DFT results

* Hf2IrN2 (space group I4/mmm): r²SCAN √⟨v_F²⟩ 6.98 ×10⁵ m/s, highest plasma frequency ωp in any direction 6.44 eV